Simulation summary

| Formula | Symmetry | System | Theory | Remark | Result |
|---|---|---|---|---|---|
| orthorhombic Sc₄Zr | Cmmm, no. 65 | - | DFT-r2SCAN | - | energy above hull 77 meV/atom; cohesive energy 4.29 eV/atom; states at Fermi level 0.97 per eV per atom; unenhanced Sommerfeld coefficient 11.40 mJ/(mol K²); density 3.68 g/cm³ |
| tetragonal Ti₆MnFe | I4/mmm, no. 139 | - | DFT-r2SCAN | - | energy above hull 51 meV/atom; cohesive energy 4.54 eV/atom; states at Fermi level 0.73 per eV per atom; unenhanced Sommerfeld coefficient 13.84 mJ/(mol K²); density 5.46 g/cm³ |
| Ru5GeSi4 | P4/mmm | - | DFT-r2SCAN | - | energy above hull 25 meV/atom; cohesive energy 5.96 eV/atom; states at Fermi level 0.14 per eV per atom; unenhanced Sommerfeld coefficient 3.3 mJ/(mol K²); density 9.09 g/cm³ |
| rhombohedral Co₁₀Ge₃O₁₆ | R3̄m, no. 166 | - | r²SCAN+U | - | isochoric heat capacity (50 K) 58 J/(mol K); isochoric heat capacity (100 K) 212 J/(mol K); isochoric heat capacity (200 K) 444 J/(mol K); isochoric heat capacity (298 K) 563 J/(mol K); isochoric heat capacity (600 K) 676 J/(mol K); isochoric heat capacity (1000 K) 705 J/(mol K) |
| tetragonal Pd₄Pt | I4/m, no. 87 | - | DFT-r2SCAN | - | energy above hull 4 meV/atom; cohesive energy 4.43 eV/atom; states at Fermi level 1.29 per eV per atom; unenhanced Sommerfeld coefficient 15.20 mJ/(mol K²); density 13.73 g/cm³; formation energy with spin-orbit coupling -0.020 eV/atom |
| AgInSnSe4 | I-4 | - | r²SCAN+rVV10 | - | isochoric heat capacity (50 K) 77.0 J/(mol K); isochoric heat capacity (100 K) 128.1 J/(mol K); isochoric heat capacity (200 K) 159.6 J/(mol K); isochoric heat capacity (298 K) 167.3 J/(mol K); isochoric heat capacity (600 K) 172.9 J/(mol K); isochoric heat capacity (1000 K) 173.6 J/(mol K) |
| Mg3In4Bi5 | C2/m | - | r²SCAN+rVV10 | - | energy above hull 113 meV/atom; cohesive energy 2.43 eV/atom; states at Fermi level 0.34 per eV per atom; unenhanced Sommerfeld coefficient 9.7 mJ/(mol K²); density 7.63 g/cm³; formation energy with spin-orbit coupling -0.036 eV/atom |
| monoclinic LaPt₃Ga₆ | P2₁/m, no. 11 | - | DFT-r2SCAN | - | energy above hull 42 meV/atom; cohesive energy 4.57 eV/atom; states at Fermi level 0.32 per eV per atom; unenhanced Sommerfeld coefficient 7.5 mJ/(mol K²); density 10.43 g/cm³; formation energy with spin-orbit coupling -0.761 eV/atom |
| amorphous Zr73La21Ti6 oxide | - | - | r²SCAN+rVV10 | a learned potential made the glass | vibrational entropy at 300 K 2.42 k_B per atom; zero-point energy 65.0 meV/atom |
| orthorhombic SrFeAl₂ | Cmcm, no. 63 | - | PBEsol+DMFT | not the ground state | electronic heat capacity coefficient γ 31.704 mJ/(mol K²) |
| monoclinic Ba₂AgAl | P2₁/m, no. 11 | - | DFT-r2SCAN | - | energy above hull 44 meV/atom; cohesive energy 2.85 eV/atom; states at Fermi level 0.48 per eV per atom; unenhanced Sommerfeld coefficient 4.52 mJ/(mol K²); density 4.59 g/cm³ |
| rhombohedral Mg₂AlCr₃S₈ | R3̄m, no. 166 | - | DFT-r2SCAN | - | isochoric heat capacity (50 K) 36 J/(mol K); isochoric heat capacity (100 K) 134 J/(mol K); isochoric heat capacity (200 K) 259 J/(mol K); isochoric heat capacity (298 K) 304 J/(mol K); isochoric heat capacity (600 K) 337 J/(mol K); isochoric heat capacity (1000 K) 344 J/(mol K) |
| tetragonal SrCo₄Al₈ | I4/mmm, no. 139 | - | DFT-r2SCAN | - | energy above hull 125 meV/atom; cohesive energy 4.13 eV/atom; states at Fermi level 0.43 per eV per atom; unenhanced Sommerfeld coefficient 13.0 mJ/(mol K²); density 4.69 g/cm³ |
| orthorhombic Sc₃CoGaAl₂SnGe | Ima2, no. 46 | - | PBEsol+DMFT | - | electronic heat capacity coefficient γ 8.262 mJ/(mol K²) |
| monoclinic Li₃Zr₂Ir₄Te₁₂ | P2/m, no. 10 | - | a learned potential, quasi-harmonic to first order, at constant pressure, without any electrons' part, on a structure that the potential relaxed and DFT didn't | - | heat capacity at constant pressure at 300 K by a learned potential 506 J/(mol K) |
| orthorhombic LaNiIn₂Si | Imm2, no. 44 | on the lattice of LaPdIn2Si | PBEsol+DMFT | - | electronic heat capacity coefficient γ 3.590 mJ/(mol K²) |
| hexagonal GdMgPd | P6̄2m, no. 189 | - | DFT-r2SCAN | - | energy above hull 0.0 meV/atom; cohesive energy 3.92 eV/atom; states at Fermi level 0.64 per eV per atom; unenhanced Sommerfeld coefficient 4.53 mJ/(mol K²); density 7.24 g/cm³ |
| orthorhombic NbFeNiRu | Pmmm, no. 47 | - | DFT-r2SCAN | - | energy above hull 70 meV/atom; cohesive energy 5.67 eV/atom; states at Fermi level 0.50 per eV per atom; unenhanced Sommerfeld coefficient 4.72 mJ/(mol K²); density 9.59 g/cm³ |
| MgTiRhGa | F-43m | - | DFT-r2SCAN | - | vibrational entropy (50 K) 8.0 J/(mol K); vibrational entropy (100 K) 32.8 J/(mol K); vibrational entropy (200 K) 80.4 J/(mol K); vibrational entropy (298 K) 115.2 J/(mol K); vibrational entropy (600 K) 181.6 J/(mol K); vibrational entropy (1000 K) 231.6 J/(mol K) |
| Sc2HfZn6 | P6/mmm | - | DFT-r2SCAN | - | energy above hull 6 meV/atom; cohesive energy 2.94 eV/atom; states at Fermi level 0.54 per eV per atom; unenhanced Sommerfeld coefficient 11.52 mJ/(mol K²); density 7.23 g/cm³; formation energy with spin-orbit coupling -0.361 eV/atom |
| CaCoRhP2 | I-4m2 | - | DFT-r2SCAN | - | energy above hull 42 meV/atom; cohesive energy 4.74 eV/atom; states at Fermi level 0.36 per eV per atom; unenhanced Sommerfeld coefficient 4.25 mJ/(mol K²); density 5.85 g/cm³ |
| tetragonal Fe₄PtAl₅ | P4/mmm, no. 123 | - | PBEsol+DMFT | - | electronic heat capacity coefficient γ 40.58 mJ/(mol K²) |
| orthorhombic TmAsS | Pnma, no. 62 | - | DFT-r2SCAN | - | vibrational entropy (50 K) 9.3 J/(mol K); vibrational entropy (100 K) 32.7 J/(mol K); vibrational entropy (200 K) 72.0 J/(mol K); vibrational entropy (298 K) 99.0 J/(mol K); vibrational entropy (600 K) 149.4 J/(mol K); vibrational entropy (1000 K) 187.2 J/(mol K) |
| Pt₃Sn in which copper replaces 7 of 15 platinum atoms | - | - | DFT-r2SCAN | it fails the test of stability | volume change on forming from the elements -10.1 %; heat of formation -0.295 eV/atom; energy above competing phases 0.12 eV/atom |
| orthorhombic Co₃Pd₄Ni | Pmm2, no. 25 | - | PBEsol+DMFT | - | electronic heat capacity coefficient γ 295.92 mJ/(mol K²) |
| Nb₂O₅-Ta₂O₅-TiO₂ glass (14 mol% Ta₂O₅ and 13.1 mol% TiO₂, balance Nb₂O₅) | - | - | r²SCAN+rVV10 | a learned potential made the glass | vibrational entropy at 300 K 2.35 k_B per atom; zero-point energy 71.7 meV/atom |
| orthorhombic Y₅PtGa₂ | Pbam, no. 55 | - | DFT-r2SCAN | - | energy above hull 50 meV/atom; cohesive energy 4.73 eV/atom; states at Fermi level 0.64 per eV per atom; unenhanced Sommerfeld coefficient 12.00 mJ/(mol K²); density 6.30 g/cm³; formation energy with spin-orbit coupling -0.731 eV/atom |
| orthorhombic Sc₂HfRu₃Ge₃ | Amm2, no. 38 | - | DFT-r2SCAN | - | energy above hull 0.0 meV/atom; cohesive energy 5.83 eV/atom; states at Fermi level 0.37 per eV per atom; unenhanced Sommerfeld coefficient 7.83 mJ/(mol K²); density 9.01 g/cm³; formation energy with spin-orbit coupling -0.838 eV/atom |
| Se₅₀In₂₀S₁₆Ge₁₄ glass | - | - | r²SCAN+rVV10 | a learned potential made the glass | vibrational entropy at 300 K 4.70 k_B per atom; zero-point energy 29.0 meV/atom |
| Ba2Zn7F18 | P-1 | - | DFT-r2SCAN | - | isochoric heat capacity (50 K) 124 J/(mol K); isochoric heat capacity (100 K) 310 J/(mol K); isochoric heat capacity (200 K) 516 J/(mol K); isochoric heat capacity (298 K) 591 J/(mol K); isochoric heat capacity (600 K) 651 J/(mol K); isochoric heat capacity (1000 K) 664 J/(mol K) |
| Ba2Sn | Pnma | - | DFT-r2SCAN | - | isochoric heat capacity (50 K) 52.8 J/(mol K); isochoric heat capacity (100 K) 68.1 J/(mol K); isochoric heat capacity (200 K) 72.9 J/(mol K); isochoric heat capacity (298 K) 74.1 J/(mol K); isochoric heat capacity (600 K) 74.7 J/(mol K); isochoric heat capacity (1000 K) 74.7 J/(mol K) |
| orthorhombic YScPdPt | Amm2, no. 38 | - | DFT-r2SCAN | - | energy above hull 47 meV/atom; cohesive energy 5.58 eV/atom; states at Fermi level 0.63 per eV per atom; unenhanced Sommerfeld coefficient 5.92 mJ/(mol K²); density 8.85 g/cm³; formation energy with spin-orbit coupling -1.078 eV/atom |